Simulation summary

Formula  Symmetry  Functional  Result
ZrGeTe  P4/nmm  r2SCAN+D4  −ε′/ε″ (633 nm) 0.00; reflectivity R(λ = 633 nm) 38 %; solar absorptance of a flat surface 55 %; luminous transmittance T_lum at a film thickness of 10 nm 32 %
Bi4Te2S  R-3m  r2SCAN+rVV10  −ε′/ε″ (633 nm) 0.00; reflectivity R(λ = 633 nm) 55 %